Simulation summary

Task: estimate the PBEsol result for Sc6CN2 in P-31m, #162.
Answer: unit-cell volume 146.6 Å³, number of atoms in the cell 9 and volume per atom 16.29 Å³

Q: What does r2SCAN+rVV10 give for Y2Co4AlGa3 in Amm2, #38?
A: The unit-cell volume is 315.2 Å³, the number of atoms in the cell is 20 and the volume per atom is 15.76 Å³.